First-principles data

Ti2TaSi2 [P4/mbm]; HSE06; volume of the unit cell (10 atoms) 150.9 Å³
wurtzite InN; PET-OMAD-S+D3(BJ) (machine-learned potential); volume of the unit cell (4 atoms) 60.91 Å³
HgZnSnSe3S [P1]; GGA-PBEsol; volume of the unit cell (Z = 1) 182.2 Å³
InGa2P3 [I-4m2]; CAM-B3LYP; volume of the unit cell 258.3 Å³; number of formula units Z 2; volume per atom 21.52 Å³
hexagonal ThRhP [P6₃/mmc]; r²SCAN; volume of the unit cell 236.3 Å³; number of atoms in the cell 12
orthorhombic Pt₂InSn [Pmmn]; r²SCAN; volume of the unit cell (Z = 2) 162.4 Å³
orthorhombic SrMg₄Ir [Pmma]; r²SCAN; volume of the unit cell 293.2 Å³; number of formula units Z 2
ZrNbMoC2 [R3m]; r²SCAN; volume of the unit cell (hexagonal axes) 198.8 Å³; number of atoms in the cell 15
monoclinic Rh₄Sn₃Sb [Pm]; r²SCAN; volume of the unit cell 149.1 Å³; number of formula units Z 1; volume per atom 18.64 Å³
orthorhombic Pb₃O₄ [Pbam]; r²SCAN; volume of the unit cell 238.6 Å³; number of atoms in the cell 14
HoAu4 [Pmm2]; GGA-PBE; volume of the unit cell 390.0 Å³; number of atoms in the cell 20; volume per atom 19.50 Å³
TiNi12Ga3 [P4/mmm]; r²SCAN; volume of the unit cell (16 atoms) 178.2 Å³